Computed values

Fr2Li2HfTe4 (C222)
functional: r2SCAN+rVV10 shifted to the HSE06 gap
static refractive index n(0): 2.24
high-frequency dielectric constant: 5.00
refractive index n (λ = 589 nm): 2.41
static electronic birefringence: 0.007
birefringence Δn at 589 nm: 0.018
direct optical absorption onset E_onset at 1 μm⁻¹: 3.13 eV

CaMoO3 (No. 2)
functional: r2SCAN+U shifted to the HSE06 gap
static refractive index n(0): 2.55
high-frequency dielectric constant: 6.52
static electronic birefringence: 0.539
birefringence Δn at 589 nm: 0.537
direct optical absorption onset E_onset at 1 μm⁻¹: 1.53 eV
theoretical blueshift of the absorption onset from the bandgap: 0.14 eV

CsTbMgTe3 (Cmcm)
functional: r2SCAN+rVV10 shifted to the HSE06 gap
static refractive index n(0): 2.42
high-frequency dielectric constant: 5.85
refractive index n (λ = 589 nm): 2.66
static electronic birefringence: 0.130
birefringence Δn at 589 nm: 0.263
direct optical absorption onset E_onset at 1 μm⁻¹: 2.47 eV

TlIn4I5 (No. 166)
functional: r2SCAN+rVV10 shifted to the HSE06 gap
static refractive index n(0): 2.65
high-frequency dielectric constant: 7.04
refractive index n (λ = 589 nm): 3.07
static electronic birefringence: 0.003
birefringence Δn at 589 nm: 0.011
direct optical absorption onset E_onset at 1 μm⁻¹: 1.74 eV

Ba2MgUS6 (No. 14)
functional: r2SCAN shifted to the HSE06 gap+SOC
static refractive index n(0): 2.50
high-frequency dielectric constant: 6.26
refractive index n (λ = 589 nm): 2.89
static electronic birefringence: 0.015
birefringence Δn at 589 nm: 0.072
direct optical absorption onset E_onset at 1 μm⁻¹: 1.96 eV

Ac2SnBr8 (No. 12)
functional: r2SCAN+rVV10 shifted to the HSE06 gap
static refractive index n(0): 2.06
high-frequency dielectric constant: 4.22
refractive index n (λ = 589 nm): 2.13
static electronic birefringence: 0.122
birefringence Δn at 589 nm: 0.136
Abbe number: 19

CsSrIrH6 (No. 149)
functional: r2SCAN shifted to the HSE06 gap+SOC
static refractive index n(0): 1.78
high-frequency dielectric constant: 3.16
refractive index n (λ = 589 nm): 1.82
static electronic birefringence: 0.021
birefringence Δn at 589 nm: 0.019
Abbe number: 24

Cs6Po2Se (No. 71)
functional: r2SCAN shifted to the HSE06 gap+SOC
static refractive index n(0): 1.99
high-frequency dielectric constant: 3.96
refractive index n (λ = 589 nm): 2.26
static electronic birefringence: 0.007
birefringence Δn at 589 nm: 0.016
direct optical absorption onset E_onset at 1 μm⁻¹: 2.14 eV

SrHfWO6 (No. 163)
functional: r2SCAN shifted to the HSE06 gap
static refractive index n(0): 1.98
high-frequency dielectric constant: 3.92
refractive index n (λ = 589 nm): 2.03
static electronic birefringence: 0.100
birefringence Δn at 589 nm: 0.109
Abbe number: 30

C7H2ClF3O2 (No. 14)
functional: r2SCAN+rVV10 shifted to the HSE06 gap
static refractive index n(0): 1.76
high-frequency dielectric constant: 3.09
refractive index n (λ = 589 nm): 1.81
static electronic birefringence: 0.491
birefringence Δn at 589 nm: 0.555
Abbe number: 20

LiZn2InTe4 (No. 121)
functional: r2SCAN+rVV10 shifted to the HSE06 gap
static refractive index n(0): 2.67
high-frequency dielectric constant: 7.15
refractive index n (λ = 589 nm): 3.01
static electronic birefringence: 0.001
birefringence Δn at 589 nm: 0.006
direct optical absorption onset E_onset at 1 μm⁻¹: 2.29 eV

Cs2KFeF6 double perovskite
functional: r2SCAN+U shifted to the HSE06 gap
static refractive index n(0): 1.51
high-frequency dielectric constant: 2.29
refractive index n (λ = 589 nm): 1.52
Abbe number: 68
direct optical absorption onset E_onset at 1 μm⁻¹: 6.41 eV
theoretical blueshift of the absorption onset from the bandgap: 1.09 eV

K2NaScBi2 (No. 72)
functional: r2SCAN+rVV10 shifted to the HSE06 gap
static refractive index n(0): 2.67
high-frequency dielectric constant: 7.14
refractive index n (λ = 589 nm): 3.44
static electronic birefringence: 0.233
birefringence Δn at 589 nm: 0.904
direct optical absorption onset E_onset at 1 μm⁻¹: 1.77 eV

CsPbScCl6 (No. 149)
functional: r2SCAN shifted to the HSE06 gap+SOC
static refractive index n(0): 1.74
high-frequency dielectric constant: 3.02
refractive index n (λ = 589 nm): 1.78
static electronic birefringence: 0.056
birefringence Δn at 589 nm: 0.067
Abbe number: 24

NaCmMo2O8 (No. 82)
functional: r2SCAN shifted to the HSE06 gap
static refractive index n(0): 2.09
high-frequency dielectric constant: 4.36
refractive index n (λ = 589 nm): 2.14
static electronic birefringence: 0.063
birefringence Δn at 589 nm: 0.068
Abbe number: 29

Pb2HgI4 (R-3m)
functional: r2SCAN+rVV10 shifted to the HSE06 gap
static refractive index n(0): 2.50
high-frequency dielectric constant: 6.25
refractive index n (λ = 589 nm): 2.74
static electronic birefringence: 0.022
birefringence Δn at 589 nm: 0.039
direct optical absorption onset E_onset at 1 μm⁻¹: 2.82 eV

ScInTeO6 (P312)
functional: r2SCAN shifted to the HSE06 gap
static refractive index n(0): 1.95
high-frequency dielectric constant: 3.80
refractive index n (λ = 589 nm): 1.99
static electronic birefringence: 0.055
birefringence Δn at 589 nm: 0.054
Abbe number: 37

silicon dioxide (SiO2) (No. 217)
functional: r2SCAN shifted to the HSE06 gap
static refractive index n(0): 1.37
high-frequency dielectric constant: 1.89
refractive index n (λ = 589 nm): 1.38
Abbe number: 87
direct optical absorption onset E_onset at 1 μm⁻¹: 8.98 eV
theoretical blueshift of the absorption onset from the bandgap: 1.49 eV
observed: SiO2 (amorphous): electronic permittivity = 2.098 (extrapolated from visible refractive index, refractive index dispersion); SiO2 (quartz, P3121): refractive index = 1.5 (mean value)

BaCoBr4 (I41/amd)
functional: r2SCAN+U+rVV10 shifted to the HSE06 gap
static refractive index n(0): 1.75
high-frequency dielectric constant: 3.07
refractive index n (λ = 589 nm): 1.79
static electronic birefringence: 0.043
birefringence Δn at 589 nm: 0.047
Abbe number: 29

Eu2TiO5 (No. 62)
functional: r2SCAN shifted to the HSE06 gap
static refractive index n(0): 1.99
high-frequency dielectric constant: 3.96
refractive index n (λ = 589 nm): 2.04
static electronic birefringence: 0.004
birefringence Δn at 589 nm: 0.008
Abbe number: 24

KAg2MnCl8 (P-1)
functional: r2SCAN+U+rVV10 shifted to the HSE06 gap
static refractive index n(0): 2.37
high-frequency dielectric constant: 5.63
refractive index n (λ = 589 nm): 2.67
static electronic birefringence: 0.707
birefringence Δn at 589 nm: 0.835
direct optical absorption onset E_onset at 1 μm⁻¹: 1.45 eV

Ca2MgN2 (No. 14)
functional: r2SCAN shifted to the HSE06 gap
static refractive index n(0): 2.28
high-frequency dielectric constant: 5.19
refractive index n (λ = 589 nm): 2.44
static electronic birefringence: 0.138
birefringence Δn at 589 nm: 0.195
direct optical absorption onset E_onset at 1 μm⁻¹: 2.70 eV

CaCuCl3 (No. 15)
functional: r2SCAN+rVV10 shifted to the HSE06 gap
static refractive index n(0): 1.78
high-frequency dielectric constant: 3.18
refractive index n (λ = 589 nm): 1.82
static electronic birefringence: 0.052
birefringence Δn at 589 nm: 0.054
Abbe number: 32

Rb3AsF6 (No. 146)
functional: r2SCAN shifted to the HSE06 gap
static refractive index n(0): 1.51
high-frequency dielectric constant: 2.28
refractive index n (λ = 589 nm): 1.53
static electronic birefringence: 0.030
birefringence Δn at 589 nm: 0.033
Abbe number: 50